Computed values

a learned potential run on Ti4NbAl (P3m1) finished: height above the crystal of the lowest other structure that a search finds, as a learned potential, and not DFT, relaxes both = -55 meV per atom